DFT results

Task: estimate the DFT-r2SCAN result for ScAuSi in F-43m, cubic.
Answer: cell volume V (Z = 4) 233.2 Å³ and volume per atom 19.43 Å³